| Formula | Symmetry | System | Functional | Remark | Formation energy per atom [eV per atom] | experiment |
|---|---|---|---|---|---|---|
| hexagonal AuCoV4C2 | P-6m2 | - | r2SCAN | - | -0.35 | - |
| triclinic AuPbF4 | P-1 | - | r²SCAN+rVV10 | - | -1.84 | - |
| tetragonal GaN5O14 | I-4 | - | HSE06+D3 | - | -0.38 | - |
| monoclinic Sc2O5Se | P2_1/c | - | r2SCAN | - | -2.75 | - |
| orthorhombic RuNb5 | Cmmm | - | PBEsol | - | -0.15 | - |
| trigonal CsAsTeO6 | P312 | - | r2SCAN | - | -1.40 | - |
| CaTb3Mn4O12 | Pm | - | r2SCAN | - | -2.96 | - |
| monoclinic Na5P3O10 (sodium triphosphate) | C2/c | - | r2SCAN | - | -2.42 | formation enthalpy = -1054 kcal/mol (form II, 298 K) |
| TaIr | Pmma | - | optB88-vdW | doubtful: it includes the strain energy of another functional's geometry | -0.61 | - |
| cubic AlW4Se8 | F-43m | - | PET-MAD-S 1.6 (machine-learned potential) | - | -0.58 | - |
| moganite-type AlPO4 | P2/c | - | r2SCAN | - | -2.86 | AlPO4 (phase not stated): formation enthalpy = -1733.8 kJ/mol (single crystal, 298 K) |
| monoclinic C9H7NS2 | P2_1/c | - | r²SCAN+rVV10 | - | 0.02 | - |
| orthorhombic FeCl4 (iron(IV) chloride) | Cmmm | - | r²SCAN+U+rVV10 | - | -0.67 | - |
| 1:2 ordered perovskite barium magnesium tantalum oxide | - | - | LAK | - | -3.33 | - |
| rhombohedral IrRuGaTi | R-3m | 2 + 2 superlattice | vdW-DF2 | doubtful: it includes the strain energy of another functional's geometry | -0.53 | - |
| triclinic IrSe2 (iridium(IV) selenide) | P-1 | - | r²SCAN+rVV10 | - | -0.35 | - |